amorphous Ta$_{0.71}$Hf$_{0.17}$Zr$_{0.12}$O$_{2.35}$ | r2SCAN+rVV10 (remark: a learned potential made the glass) | electronic dielectric constant: 4.36 | static dielectric constant: 20.3
amorphous Si$_{0.66}$La$_{0.34}$O$_{1.83}$ | r2SCAN+rVV10 (remark: a learned potential made the glass) | electronic dielectric constant: 2.92 | static dielectric constant: 9.82
amorphous Ti$_{0.52}$La$_{0.48}$O$_{1.76}$ | r2SCAN+rVV10 (remark: a learned potential made the glass) | electronic dielectric constant: 4.64 | static dielectric constant: 27.3
amorphous B$_{0.26}$C$_{0.48}$N$_{0.26}$ (3.254 g/cc) | r2SCAN+rVV10 (remark: a learned potential made the glass; the glass is under strong stress) | electronic dielectric constant: 8.71 | static dielectric constant: 11.8
amorphous Sn$_{0.51}$Al$_{0.3}$Ga$_{0.19}$O$_{1.75}$ | r2SCAN+rVV10 (remark: a learned potential made the glass) | electronic dielectric constant: 3.79 | static dielectric constant: 13.6
amorphous silicon titanium oxide (Ti/(Si+Ti) = 0.09) | r2SCAN+rVV10 (remark: a learned potential made the glass) | electronic dielectric constant: 2.32 | static dielectric constant: 4.33
amorphous silicon calcium oxynitride (Ca/(Si+Ca) = 0.21, N/(N+O) = 0.36) | r2SCAN+rVV10 (remark: a learned potential made the glass) | electronic dielectric constant: 2.99 | static dielectric constant: 7.87
amorphous silicon boron oxynitride (B/(Si+B) = 0.24, N/(N+O) = 0.5) | r2SCAN+rVV10 (remark: a learned potential made the glass) | electronic dielectric constant: 3.11 | static dielectric constant: 5.91
amorphous Sn57In22Zn11Ga10 oxide | r2SCAN+rVV10 (remark: a learned potential made the glass) | electronic dielectric constant: 4.34 | static dielectric constant: 16.2
amorphous Ge$_{0.11}$As$_{0.19}$Se$_{0.7}$ | r2SCAN+rVV10 (remark: a learned potential made the glass) | electronic dielectric constant: 7.04 | static dielectric constant: 9.24